First-principles data

At the DFT-r2SCAN level, Fe2Zn (I4_1/amd) shows a ρ × λ (worst axis) of 15.7 ×10⁻¹⁶ Ω m² and a current spin polarization of 62 %. At the DFT-r2SCAN level, Y4Ni2Ga5 (P2/m) shows a ρ × λ (worst axis) of 25.0 ×10⁻¹⁶ Ω m². According to DFT-r2SCAN, Sr2Rh4InGa3 (P-4m2) has a ρ × λ (worst axis) of 40.7 ×10⁻¹⁶ Ω m². At the DFT-r2SCAN level, Ta2CuZn (P4mm) shows a ρ × λ (worst axis) of 15.2 ×10⁻¹⁶ Ω m². According to DFT-r2SCAN, NbV2Sn (P4/mmm) has a ρ × λ (worst axis) of 22.6 ×10⁻¹⁶ Ω m². At the DFT-r2SCAN level, CsOsRhP2 (I-4m2) shows a ρ × λ (worst axis) of 265 ×10⁻¹⁶ Ω m². According to DFT-r2SCAN, Ti5Co2 (C2/c) has a ρ × λ (worst axis) of 60.6 ×10⁻¹⁶ Ω m². At the DFT-r2SCAN level, ScTi5In6 (Immm) shows a ρ × λ (worst axis) of 51.3 ×10⁻¹⁶ Ω m².